| compound | symmetry | case | functional | remark | result | experiment |
|---|---|---|---|---|---|---|
| orthorhombic O11 P2 W2 | Pnma | - | r2SCAN meta-GGA | - | vibrational entropy S_vib at T = 50 K 20 J/(mol K); vibrational entropy S_vib at T = 100 K 66 J/(mol K); vibrational entropy S_vib at T = 200 K 165 J/(mol K); vibrational entropy S_vib at T = 298 K 252 J/(mol K); vibrational entropy S_vib at T = 600 K 452 J/(mol K); vibrational entropy S_vib at T = 1000 K 626 J/(mol K) | - |
| monoclinic intermetallic Pd₇Cu₂Zn₂ | C2/m | - | r2SCAN meta-GGA | - | energy above the convex hull 88 meV atom⁻¹; cohesive energy E_c 3.81 eV per atom; density of states at the Fermi energy 0.40 per eV per atom; γ_band 10.4 mJ/(mol K²); ρ 10.67 g/cm3 | - |
| tetragonal intermetallic Ag₆InAl | P4/mmm | - | r2SCAN meta-GGA | - | energy above the convex hull 33 meV atom⁻¹; cohesive energy E_c 2.93 eV per atom; density of states at the Fermi energy 0.28 per eV per atom; γ_band 5.20 mJ/(mol K²); ρ 9.36 g/cm3 | - |
| tetragonal intermetallic ZrTiAg | P4/nmm | - | PBEsol+DMFT | - | coefficient of the T-linear term in the electronic heat capacity 6.282 mJ/(mol K²) | - |
| tetragonal intermetallic Ca₂Au₅Al₂ | P4/mmm | - | r2SCAN meta-GGA | - | energy above the convex hull 86 meV atom⁻¹; cohesive energy E_c 3.79 eV per atom; density of states at the Fermi energy 0.33 per eV per atom; γ_band 7.02 mJ/(mol K²); ρ 10.16 g/cm3; ΔE_f with SOC -0.633 eV per atom | - |
| cubic intermetallic Nb₆InGa | Pm3̄ | +1.2% uniaxial strain along [111] | PBEsol+DMFT | doubtful: the cells may differ in a second way, such as a distortion that only some of them made, so their differences needn't come from the stated change | coefficient of the T-linear term in the electronic heat capacity 31.256 mJ/(mol K²) | - |
| tetragonal intermetallic TaRh₂Al | P4/mmm | - | PBEsol+DMFT | - | coefficient of the T-linear term in the electronic heat capacity 4.704 mJ/(mol K²) | - |
| cubic niobium monoxide (NbO) | Pm3̄m | -1.5% uniaxial strain along [111] | PBEsol+DMFT | - | coefficient of the T-linear term in the electronic heat capacity 2.538 mJ/(mol K²) | unstrained NbO (ordered defect NaCl, Pm-3m): Sommerfeld coefficient 2.48 mJ/(mol K²) |
| triclinic As1 Cu1 O4 Pb1 | P1̄ | - | r2SCAN meta-GGA | - | vibrational entropy S_vib at T = 50 K 27.3 J/(mol K); vibrational entropy S_vib at T = 100 K 67.2 J/(mol K); vibrational entropy S_vib at T = 200 K 133.0 J/(mol K); vibrational entropy S_vib at T = 298 K 182.7 J/(mol K); vibrational entropy S_vib at T = 600 K 287.0 J/(mol K); vibrational entropy S_vib at T = 1000 K 371.7 J/(mol K) | - |
| monoclinic intermetallic La₂Y₃Ni₂ | C2/m | - | r2SCAN meta-GGA | - | energy above the convex hull 30 meV atom⁻¹; cohesive energy E_c 4.41 eV per atom; density of states at the Fermi energy 0.93 per eV per atom; γ_band 15.40 mJ/(mol K²); ρ 5.76 g/cm3 | - |
| tetragonal intermetallic Y₂IrCo | P4/mmm | - | PBEsol+DMFT | - | coefficient of the T-linear term in the electronic heat capacity 13.056 mJ/(mol K²) | - |
| S-Te-Ge glass (27 at.% Te and 8 at.% Ge, balance S) | - | - | r2SCAN+rVV10 | a learned potential made the glass | phonon entropy at 300 K 4.49 k_B per atom; ZPVE 35.0 meV atom⁻¹ | - |